First-principles data

Within DFT (r2SCAN), ZrTiNb$_{14}$ [Cmmm, No. 65] is found to have a worst-axis ρ$_{0λ}$ of 8.65 ×10⁻¹⁶ Ω m². A sheet of CdSn$_2$O$_2$Br$_2$ was studied in LAK, where its conduction band minimum below the vacuum level equals 3.11 eV. Within r²SCAN with HSE06 band edges, V$_{\mathrm{S}}$ in AgCuHgGeS$_4$ [I-4, No. 82] (remark: further charges may be stable) is found to have a trap level E$_t$ − E$_v$ (0/-) of 1.02 eV and a trap depth E$_c$ − E$_t$ (0/-) of 0.02 eV. Within DFT (r2SCAN), Zr$_2$Ta$_3$Ga$_4$ [P2$_1$/c, No. 14] is found to have an ω$_p$ of 2.43 eV, a √⟨v_F²⟩ of 2.79 ×10⁵ m/s, a product of resistivity and mean free path of 25.2 ×10⁻¹⁶ Ω m², an ω$_p$,min of 2.05 eV, a plasma frequency along the direction where it is highest of 2.73 eV and a product of resistivity and electron mean free path along the most favourable axis of 19.8 ×10⁻¹⁶ Ω m². Within DFT (r2SCAN), a (0001)-oriented YFeCo$_3$B surface [P6/mmm, No. 191] (top layer 3 Co, then YB$_2$ and, on the other side, top layer YFe$_2$, then 3 Co) is found to have an averaged surface energy E$_{surf}$ of 2.34 J/m2 and a mean tensile surface stress averaged over in-plane directions of 0.6 N/m. Within DFT (r2SCAN), CuAl [Cm] is found to have a stiffness matrix element C$_{46}$ of -16.7 GPa. Within DFT (r2SCAN), CaLa$_2$MgFe [P4/mmm, No. 123] is found to have an E$_{form}$ of 0.17 eV/atom. Within DFT (r2SCAN), Ga$_2$AlP$_3$ [Pmma, No. 51] is found to have a compression modulus of 83 GPa. As16Te3 [R-3m] was studied in r²SCAN+rVV10, where its ε″ (interband, 3 eV) equals 25 and its ε″ (interband, 5 eV) equals 6.9. Within DFT (PBEsol), Ir$_3$Zn [P-6m2, No. 187] is found to have a lowest optical phonon frequency at Γ (imaginary shown as negative) of 72.96 cm^-1. delta-yttrium sulfide was studied in DFT (r2SCAN), where its stiffness matrix element C$_{46}$ equals 0.0 GPa. Within DFT (PBEsol), BeMg$_3$Te$_4$ [P-4m2, No. 115] is found to have an E$_{form}$ of -0.66 eV/atom.